We ran r²SCAN+U on La3NiAl2O9 (space group P-3m1) and found that its plasma frequency is 1.12 eV, its rms Fermi velocity is 2.28 ×10⁵ m/s, its resistivity times mean free path is 92.0 ×10⁻¹⁶ Ω m², its lowest plasma frequency is 0.41 eV, its highest plasma frequency is 1.34 eV and its resistivity times mean free path along best axis is 64.8 ×10⁻¹⁶ Ω m².
We ran DFT-r2SCAN on ScRh2Bi (space group Fm-3m) and found that its plasma frequency is 4.24 eV, its rms Fermi velocity is 2.83 ×10⁵ m/s, its resistivity times mean free path is 10.2 ×10⁻¹⁶ Ω m² and its spin polarisation of current is 30 %.